Computed values

Compound  Symmetry  Theory  Result
Ba2H3F  Pmc21  r²SCAN  energy above the convex hull 19 meV atom⁻¹; cohesive energy per atom 3.50 eV atom⁻¹; density 4.58 g cm⁻³
HfPbK2Te4  P2/m  r2SCAN+rVV10  energy above the convex hull 6 meV atom⁻¹; cohesive energy per atom 3.71 eV atom⁻¹; density 5.86 g cm⁻³; energy of formation including the spin-orbit interaction -0.969 eV atom⁻¹
InZn2AsO6  C2/c  r²SCAN  energy above the convex hull 50 meV atom⁻¹; cohesive energy per atom 4.10 eV atom⁻¹; density 6.12 g cm⁻³
KCuNpCl6  P-31c  r2SCAN+U+rVV10  energy above the convex hull 36 meV atom⁻¹; density 3.57 g cm⁻³; energy of formation including the spin-orbit interaction -1.828 eV atom⁻¹
CrLu2H6  Fm-3m  r²SCAN  energy above the convex hull 69 meV atom⁻¹; cohesive energy per atom 3.45 eV atom⁻¹; density 8.65 g cm⁻³
K2MnBr4  P21/m  r2SCAN+U+rVV10  energy above the convex hull 34 meV atom⁻¹; density 3.24 g cm⁻³
C15H10Cl3HgN3O  P-1  r2SCAN+rVV10  energy above the convex hull 275 meV atom⁻¹; cohesive energy per atom 5.01 eV atom⁻¹; density 2.45 g cm⁻³; energy of formation including the spin-orbit interaction -0.132 eV atom⁻¹
KNaSO4  P3m1  r²SCAN  energy above the convex hull 14 meV atom⁻¹; cohesive energy per atom 4.32 eV atom⁻¹; density 2.72 g cm⁻³
PuNa2RbF6  R3  r2SCAN+U  energy above the convex hull 69 meV atom⁻¹; density 4.89 g cm⁻³
Bi2RaO6  P-31m  r²SCAN  energy above the convex hull 0.0 meV atom⁻¹; cohesive energy per atom 4.04 eV atom⁻¹; density 7.52 g cm⁻³; energy of formation including the spin-orbit interaction -1.369 eV atom⁻¹
V3SeBr7  Cm  r2SCAN+U+rVV10  energy above the convex hull 57 meV atom⁻¹; density 4.59 g cm⁻³
K2Mn3V2O11C  P6_3/m  r2SCAN+U  energy above the convex hull 0.0 meV atom⁻¹; density 3.40 g cm⁻³